First-principles data

Within r²SCAN, intermetallic Fe2CuGa (I4/mmm) is found to have a field gradient Vzz (Fe) of 3.98 ×10²¹ V/m², a field gradient's asymmetry (Fe) of 0.00, a field gradient Vzz (Cu) of -4.51 ×10²¹ V/m², a field gradient's asymmetry (Cu) of 0.00, a quadrupole coupling size (Cu) of 24.0 MHz and a highest NQR line (Cu) of 12.0 MHz.